Calculated properties

1. HfMnB4 in P6/mmm: r2SCAN mean Bader basin volume (Hf) 11.2 Å³, mean Bader basin volume (Mn) 8.7 Å³, mean Bader basin volume (B) 8.3 Å³
2. SrBi2O4 in C2/m, [001] axis strained uniaxially by -2%: RS-DDH+SOC calculated band gap 4.04 eV
3. PbHgSe2 in Amm2, at p = 4 GPa: r2SCAN+rVV10 density of states within about 0.2 eV of the Fermi level 0.239 states/eV per atom, mean Fermi velocity 5.141 10⁵ m/s
4. BaYAgTe3 in Cmcm, Sr_Ag center, at the defect's most favorable μ limit: r2SCAN+rVV10 with HSE06 band edges formation energy with Fermi level at valence band top (charge +1) 1.75 eV, formation energy with Fermi level at valence band top (charge 0) 3.08 eV
5. Cs4CaSn3Cl12 in Im-3m: r2SCAN+rVV10 shifted to the HSE06 gap direct absorption at 589 nm 0.00 per μm, efficiency of an ideal solar cell 0.5 μm thick by direct absorption 14.3 %
6. GeHfO3 in Pm-3m, at p = 9 GPa: r2SCAN mean electron mass 0.29 electron masses
7. niobium pentaiodide (NbI5) in P-1, at p = 2 GPa: LDA calculated smallest direct gap 0.604 eV
8. Gd2O2Te in I4/mmm: HSE06 calculated band gap 2.00 eV
9. Rb2PdPoO6 in P-3m1: r2SCAN electron mass (in the ab plane) 1.7 m_e, electron mass (along c) 2.7 m_e
10. Co3Al2Si3O12 in Ia-3d: revPBE isotropic shear modulus 70.2 GPa, isotropic Young's modulus 179 GPa, isotropic Poisson's ratio 0.275, elastic constant C11 228 GPa, elastic constant C12 84.6 GPa, elastic constant C13 84.6 GPa
11. BaGdZn2Ge2 in P-3m1: r2SCAN density 6.61 g/cm³, energy above competing phases 17 meV/atom, cohesive energy 3.45 eV/atom, states at Fermi level 0.35 per eV per atom
12. Ga6S6TeSe2 in C2/m: rev-vdW-DF2 density 4.840 g/cm³, mean distance to the nearest neighbour 2.443 Å, lattice constant a 6.288 Å, lattice constant b 10.88 Å, lattice constant c 9.224 Å, β of the conventional cell 103.0 °
13. BaCa5Te6 in C2/m, at 300 K: r2SCAN+rVV10 lattice thermal conductivity within one 100 nm grain (a) 2.7 W/(m K), lattice thermal conductivity within one 100 nm grain (b) 2.2 W/(m K), lattice thermal conductivity within one 100 nm grain (c) 2.8 W/(m K)
14. BiNbO4 in Cmcm: r2SCAN mean electron mass 0.79 electron masses
15. LaPt2Au10 in Fmmm: r2SCAN colour CIELAB (L*) 79, colour CIELAB (a*) 0.00, colour CIELAB (b*) 2, colour CIELAB (C*) 2
16. BaLa2O2 in I4/mmm: r2SCAN+rVV10 nearest neighbours (La–O) 2.39 Å, nearest neighbours (Ba–Ba) 4.20 Å